DFT results

Cu8GaGe2 (Immm) by r²SCAN → unit-cell volume 283.1 Å³, number of formula units Z 2